DFT results

According to r2SCAN+rVV10, Sn3Sb in C222 has a (ρλ)_max (worst transport axis) of 9.53 ×10⁻¹⁶ Ω m².

According to DFT-r2SCAN, Sc3Pd2Ge4 in C2/m has a (ρλ)_max (worst transport axis) of 53.0 ×10⁻¹⁶ Ω m².

According to DFT-r2SCAN, C14 HfFe2 in P63/mmc has a (ρλ)_max (worst transport axis) of 23.1 ×10⁻¹⁶ Ω m² and a transport spin polarization of 30 %.

According to r2SCAN+rVV10, RhY2Te in R3m, #160 has a (ρλ)_max (worst transport axis) of 31.7 ×10⁻¹⁶ Ω m².

According to r2SCAN+rVV10, Mo3K2As3 in P-6m2, #187 has a (ρλ)_max (worst transport axis) of 174 ×10⁻¹⁶ Ω m².

According to DFT-r2SCAN, Ga5AgY6 in Cmmm, #65 has a (ρλ)_max (worst transport axis) of 30.7 ×10⁻¹⁶ Ω m².

At the DFT-r2SCAN level, PtIr2RuLa8 in P2/m, #10 shows a (ρλ)_max (worst transport axis) of 27.9 ×10⁻¹⁶ Ω m².

According to DFT-r2SCAN, Y6Rh2O in P21/c has a (ρλ)_max (worst transport axis) of 46.5 ×10⁻¹⁶ Ω m² and a transport spin polarization of -1 %.

At the DFT-r2SCAN level, In2Pd3Sr in P6/mmm, #191 shows a (ρλ)_max (worst transport axis) of 64.6 ×10⁻¹⁶ Ω m².

At the DFT-r2SCAN level, PaCeN2 in R-3m, #166 shows a (ρλ)_max (worst transport axis) of 19.0 ×10⁻¹⁶ Ω m².

At the DFT-r2SCAN level, RuTaAs in Pnma, #62 shows a (ρλ)_max (worst transport axis) of 64.6 ×10⁻¹⁶ Ω m².

At the DFT-r2SCAN level, Sn4In15Mg in P4/mmm, #123 shows a (ρλ)_max (worst transport axis) of 14.2 ×10⁻¹⁶ Ω m².

At the DFT-r2SCAN level, Ni6YSi4 in P-6m2, #187 shows a (ρλ)_max (worst transport axis) of 20.6 ×10⁻¹⁶ Ω m².

According to DFT-r2SCAN, RhNiCaP2 in I-4m2, #119 has a (ρλ)_max (worst transport axis) of 26.3 ×10⁻¹⁶ Ω m².

According to DFT-r2SCAN, In4Pt3RhSr2 in P-4m2, #115 has a (ρλ)_max (worst transport axis) of 27.4 ×10⁻¹⁶ Ω m².

At the DFT-r2SCAN level, ZnMgCa in Cmcm, #63 shows a (ρλ)_max (worst transport axis) of 14.0 ×10⁻¹⁶ Ω m².